First-principles data

Within r²SCAN+rVV10, AgTiF<sub>6</sub> [P4/m] is found to have a total magnetic moment per formula unit of 0.00 μB.
Ba2CrNbO6 [Fm-3m] was studied in PBEsol+SOC (remark: not the ground state), where its magnetic moment per formula unit equals 3.00 μB.